First-principles data

With r2SCAN+rVV10, we obtain for LaYSe2 [R-3m] an interband part of Im ε(ω) at a photon energy of 3 eV of 1.4 and an interband part of Im ε(ω) at a photon energy of 5 eV of 6.1.

With r²SCAN, we obtain for Au2Sr4Zn [R-3m] an interband part of Im ε(ω) at a photon energy of 0.5 eV of 43, an interband part of Im ε(ω) at a photon energy of 0.75 eV of 38, an interband part of Im ε(ω) at a photon energy of 1 eV of 21, an interband part of Im ε(ω) at a photon energy of 1.25 eV of 17, an interband part of Im ε(ω) at a photon energy of 1.5 eV of 11 and an interband part of Im ε(ω) at a photon energy of 2 eV of 5.9.